| Compound | Space group | System | Functional | Remark | E_f [eV] |
|---|---|---|---|---|---|
| Ta4W3Mo4 | C2/m, #12 | neutral vacant tungsten site (Va_W) (next to 4 Mo, 2 Ta and 2 W), 44-atom supercell, referenced to the pure elements | PET-OMat-S (machine-learned potential) | - | 3.9 |
| Zr8CO3 | C2/m | neutral C interstitial, 36-atom cell, from the pure elements | MS-PBEl | doubtful: it includes the strain energy of another functional's geometry | -1.5 |
| Ba2Au3Si | Pmm2, #25 | neutral vacant gold site (Va_Au) (next to 2 Si), 24-atom supercell, referenced to the pure elements | LDA | doubtful: it includes the strain energy of another functional's geometry | 1.7 |
| ReB2-type RuB2 | P63/mmc, #194 | neutral vacant boron site (Va_B), B-rich chemical potentials | r2SCAN | - | 0.5 |
| WPt3 | Pmmn, #59 | neutral antisite tungsten on the platinum sublattice (W_Pt) (site 2 of 2), in the tungsten-rich limit, using a cell of 32 atoms | HSE06 | doubtful: it includes the strain energy of another functional's geometry | 0.2 |
| Ti4Rh3 | R-3 | neutral C interstitial, 28-atom cell, Rh-rich | HSE06 | doubtful: it includes the strain energy of another functional's geometry | -0.7 |
| Sr2MgIr4Ge3 | P-4m2, #115 | neutral interstitial carbon atom (C_i), 30-atom supercell, referenced to the pure elements | MS-PBEl | doubtful: it includes the strain energy of another functional's geometry | 1.9 |
| ordered In0.8Ga0.2As0.8Sb0.2 | Cm, #8 | neutral vacant arsenic site (Va_As) (site 1 of 4), 30-atom supercell, referenced to the pure elements | PBEsol | doubtful | 2.3 |
| Zr5RhZn4 | P4/mmm, #123 | neutral interstitial boron atom (B_i), 40-atom supercell, referenced to the pure elements | MACE-MPA-0 (machine-learned potential) | - | 0.6 |
| MnNi6Zn | P4/mmm, #123 | neutral antisite nickel on the manganese sublattice (Ni_Mn), 32-atom supercell, referenced to the pure elements | r2SCAN | - | 0.9 |
| Ta2Nb5Pd | I4/mmm, #139 | neutral antisite niobium on the palladium sublattice (Nb_Pd), 32-atom supercell, referenced to the pure elements | HSE06 | doubtful: it includes the strain energy of another functional's geometry | 0.4 |
| BaBi2S4 | R-3m, #166 | neutral vacant bismuth site (Va_Bi), Bi-rich chemical potentials | r²SCAN+rVV10 | - | 3.2 |